Computed values

ZnWN2 in P63mc / r2SCAN+SOC (remark: The undoped crystal's own electrons and holes change the coefficient by 10 μV/K or more up to 10¹⁹ per cm³ at 300 K, up to 10²⁰ at 600 K and up to 10²⁰ at 900 K, and the second set's often at heavier doping and lower temperature too. Those values, of which some even have their sign reversed, hang on the overlap, and on giving electrons and holes the same relaxation time. r2SCAN can close a real gap. HSE06 gives these bands a gap of 0.35 eV) / electrical conductivity per relaxation time σ/τ of the undoped material at 300 K 3.3 ×10¹⁸ per Ω m s / electrical conductivity per relaxation time σ/τ of the undoped material at 600 K 6.5 ×10¹⁸ per Ω m s / electrical conductivity per relaxation time σ/τ of the undoped material at 900 K 11 ×10¹⁸ per Ω m s
As4 Ge1 Sn1 Zn2 in I-4 / HSE06+SOC / electrical conductivity per relaxation time σ/τ of the undoped material at 600 K 0.0010 ×10¹⁸ per Ω m s / electrical conductivity per relaxation time σ/τ of the undoped material at 900 K 0.026 ×10¹⁸ per Ω m s
O4 Se4 Ti1 Y4 in C2/m / r2SCAN+SOC (remark: The undoped crystal's own electrons and holes change the coefficient by 10 μV/K or more up to 10¹⁸ per cm³ at 600 K and up to 10²⁰ at 900 K, and the second set's often at heavier doping and lower temperature too. Those values, of which some even have their sign reversed, hang on the gap, and on giving electrons and holes the same relaxation time. r2SCAN usually makes a gap too narrow. HSE06 gives these bands a gap of 1.18 eV) / intrinsic electrical conductivity in the most conductive direction divided by the relaxation time at 300 K 6.3e-05 ×10¹⁸ per Ω m s / intrinsic electrical conductivity in the most conductive direction divided by the relaxation time at 600 K 0.081 ×10¹⁸ per Ω m s / intrinsic electrical conductivity in the most conductive direction divided by the relaxation time at 900 K 1.1 ×10¹⁸ per Ω m s / undoped electrical conductivity normalised by relaxation time τ (second principal axis, 300 K) 9.3e-06 ×10¹⁸ per Ω m s / undoped electrical conductivity normalised by relaxation time τ (second principal axis, 600 K) 0.014 ×10¹⁸ per Ω m s / undoped electrical conductivity normalised by relaxation time τ (second principal axis, 900 K) 0.17 ×10¹⁸ per Ω m s
CuBSe2 in C2/m / r2SCAN+SOC (remark: The undoped crystal's own electrons and holes change the coefficient by 10 μV/K or more up to 10²¹ per cm³ at 300 K, up to 10²¹ at 600 K and up to 10²¹ at 900 K, and the second set's often at heavier doping and lower temperature too. Those values hang on the overlap, and on giving electrons and holes the same relaxation time. r2SCAN can close a real gap) / electrical conductivity per relaxation time σ/τ of the undoped material at 300 K 130 ×10¹⁸ per Ω m s / electrical conductivity per relaxation time σ/τ of the undoped material at 600 K 130 ×10¹⁸ per Ω m s / electrical conductivity per relaxation time σ/τ of the undoped material at 900 K 140 ×10¹⁸ per Ω m s
Ba1 Cd2 Ge2 in I4/mmm / r2SCAN+SOC (remark: The undoped crystal's own electrons and holes change the coefficient by 10 μV/K or more up to 10²¹ per cm³ at 300 K, up to 10²¹ at 600 K and up to 10²¹ at 900 K, and the second set's often at heavier doping and lower temperature too. Those values, of which some even have their sign reversed, hang on the overlap, and on giving electrons and holes the same relaxation time. r2SCAN can close a real gap) / electrical conductivity per relaxation time σ/τ of the undoped material at 300 K 200 ×10¹⁸ per Ω m s / electrical conductivity per relaxation time σ/τ of the undoped material at 600 K 210 ×10¹⁸ per Ω m s / electrical conductivity per relaxation time σ/τ of the undoped material at 900 K 220 ×10¹⁸ per Ω m s
Cu1 La1 S1 Sr1 Te2 in Cmcm / HSE06+SOC / ratio of a-axis electrical conductivity to relaxation time at 600 K without doping 0.00018 ×10¹⁸ per Ω m s / ratio of a-axis electrical conductivity to relaxation time at 900 K without doping 0.011 ×10¹⁸ per Ω m s / b-axis electrical conductivity per relaxation time σ/τ of the undoped material at 600 K 9e-05 ×10¹⁸ per Ω m s / b-axis electrical conductivity per relaxation time σ/τ of the undoped material at 900 K 0.0055 ×10¹⁸ per Ω m s / undoped electrical conductivity over relaxation time along the c axis at 600 K 5e-05 ×10¹⁸ per Ω m s / undoped electrical conductivity over relaxation time along the c axis at 900 K 0.0028 ×10¹⁸ per Ω m s
Ir1 Si3 Tb1 in I4mm / r2SCAN+SOC (remark: The undoped crystal's own electrons and holes change the coefficient by 10 μV/K or more up to 10²¹ per cm³ at 300 K, up to 10²¹ at 600 K and up to 10²¹ at 900 K, and the second set's often at heavier doping and lower temperature too. Those values hang on the overlap, and on giving electrons and holes the same relaxation time. In the DFT code and without spin-orbit coupling, HSE06 gives these bands no gap) / ratio of a-axis electrical conductivity to relaxation time at 300 K without doping 340 ×10¹⁸ per Ω m s / ratio of a-axis electrical conductivity to relaxation time at 600 K without doping 340 ×10¹⁸ per Ω m s / ratio of a-axis electrical conductivity to relaxation time at 900 K without doping 350 ×10¹⁸ per Ω m s / undoped electrical conductivity over relaxation time along the c axis at 300 K 330 ×10¹⁸ per Ω m s / undoped electrical conductivity over relaxation time along the c axis at 600 K 330 ×10¹⁸ per Ω m s / undoped electrical conductivity over relaxation time along the c axis at 900 K 330 ×10¹⁸ per Ω m s
antiperovskite Sm3AlC / r2SCAN+SOC (remark: The undoped crystal's own electrons and holes change the coefficient by 10 μV/K or more up to 10²⁰ per cm³ at 300 K, up to 10²¹ at 600 K and up to 10²¹ at 900 K, and the second set's often at heavier doping and lower temperature too. Those values hang on the overlap, and on giving electrons and holes the same relaxation time. r2SCAN can close a real gap) / electrical conductivity per relaxation time σ/τ of the undoped material at 300 K 23 ×10¹⁸ per Ω m s / electrical conductivity per relaxation time σ/τ of the undoped material at 600 K 34 ×10¹⁸ per Ω m s / electrical conductivity per relaxation time σ/τ of the undoped material at 900 K 48 ×10¹⁸ per Ω m s
Bi2 O6 Pd1 Zn1 in R3 / HSE06+SOC / electrical conductivity per relaxation time σ/τ of the undoped material at 900 K 0.00033 ×10¹⁸ per Ω m s
Heusler YPd2Sb / HSE06+SOC / electrical conductivity per relaxation time σ/τ of the undoped material at 300 K 190 ×10¹⁸ per Ω m s / electrical conductivity per relaxation time σ/τ of the undoped material at 600 K 190 ×10¹⁸ per Ω m s / electrical conductivity per relaxation time σ/τ of the undoped material at 900 K 190 ×10¹⁸ per Ω m s
Cd3 Se4 Te1 Zn2 in Imm2 / r2SCAN+SOC (remark: The undoped crystal's own electrons and holes change the coefficient by 10 μV/K or more up to 10¹⁸ per cm³ at 900 K, and the second set's often at heavier doping and lower temperature too. Those values hang on the gap, and on giving electrons and holes the same relaxation time. r2SCAN usually makes a gap too narrow. HSE06 gives these bands a gap of 1.21 eV) / ratio of a-axis electrical conductivity to relaxation time at 600 K without doping 0.0022 ×10¹⁸ per Ω m s / ratio of a-axis electrical conductivity to relaxation time at 900 K without doping 0.049 ×10¹⁸ per Ω m s / b-axis electrical conductivity per relaxation time σ/τ of the undoped material at 600 K 0.0014 ×10¹⁸ per Ω m s / b-axis electrical conductivity per relaxation time σ/τ of the undoped material at 900 K 0.032 ×10¹⁸ per Ω m s / undoped electrical conductivity over relaxation time along the c axis at 600 K 0.0015 ×10¹⁸ per Ω m s / undoped electrical conductivity over relaxation time along the c axis at 900 K 0.034 ×10¹⁸ per Ω m s
ordered W0.5Mo0.5Se2 in P-6m2 / HSE06+SOC / ratio of a-axis electrical conductivity to relaxation time at 600 K without doping 5.5e-05 ×10¹⁸ per Ω m s / ratio of a-axis electrical conductivity to relaxation time at 900 K without doping 0.0060 ×10¹⁸ per Ω m s / undoped electrical conductivity over relaxation time along the c axis at 600 K 1.5e-05 ×10¹⁸ per Ω m s / undoped electrical conductivity over relaxation time along the c axis at 900 K 0.0017 ×10¹⁸ per Ω m s